Computed values

Compound & Space group & Theory & Result \\
\hline
cubic ScAuBa2O6 & Fm-3m & r²SCAN shifted to the HSE06 gap & static refractive index n(0) 2.33; high-frequency dielectric constant ε∞ 5.44; n at 589 nm 2.47; V-number 11; direct optical absorption onset E_onset at 1 μm⁻¹ 3.02 eV; calculated absorption onset relative to the band gap 0.05 eV \\
monoclinic AuCuSe4 & P21/m & r²SCAN shifted to the HSE06 gap & static refractive index n(0) 3.83; high-frequency dielectric constant ε∞ 14.7; n at 589 nm 4.39; birefringence Δn at long wavelengths 0.563; birefringence at a wavelength of 589 nm 1.581; direct optical absorption onset E_onset at 1 μm⁻¹ 1.24 eV \\
monoclinic Ag6Ge2O7 & P21 & r²SCAN shifted to the HSE06 gap & static refractive index n(0) 2.25; high-frequency dielectric constant ε∞ 5.07; n at 589 nm 2.47; birefringence Δn at long wavelengths 0.058; birefringence at a wavelength of 589 nm 0.146; direct optical absorption onset E_onset at 1 μm⁻¹ 1.77 eV \\
triclinic AgSbP2S6 & P-1 & r²SCAN+rVV10 shifted to the HSE06 gap & static refractive index n(0) 2.73; high-frequency dielectric constant ε∞ 7.47; n at 589 nm 3.00; birefringence Δn at long wavelengths 0.288; birefringence at a wavelength of 589 nm 0.389; direct optical absorption onset E_onset at 1 μm⁻¹ 2.45 eV \\
tetragonal In2CuNaS4 & I-4 & r²SCAN shifted to the HSE06 gap & static refractive index n(0) 2.38; high-frequency dielectric constant ε∞ 5.67; n at 589 nm 2.66; birefringence Δn at long wavelengths 0.053; birefringence at a wavelength of 589 nm 0.161; direct optical absorption onset E_onset at 1 μm⁻¹ 1.85 eV \\
monoclinic CdPbSrO4 & P2/m & r²SCAN shifted to the HSE06 gap & static refractive index n(0) 2.15; high-frequency dielectric constant ε∞ 4.63; n at 589 nm 2.29; birefringence Δn at long wavelengths 0.022; birefringence at a wavelength of 589 nm 0.051; direct optical absorption onset E_onset at 1 μm⁻¹ 2.50 eV \\
monoclinic WGaSrO5 & C2/c & r²SCAN+U shifted to the HSE06 gap & static refractive index n(0) 2.18; high-frequency dielectric constant ε∞ 4.73; n at 589 nm 1.86; birefringence Δn at long wavelengths 0.346; birefringence at a wavelength of 589 nm 0.804; direct optical absorption onset E_onset at 1 μm⁻¹ 1.51 eV \\
monoclinic CeKSiSe4 & P21 & r²SCAN+rVV10 shifted to the HSE06 gap & static refractive index n(0) 2.15; high-frequency dielectric constant ε∞ 4.61; n at 589 nm 2.21; birefringence Δn at long wavelengths 0.085; birefringence at a wavelength of 589 nm 0.102; V-number 23 \\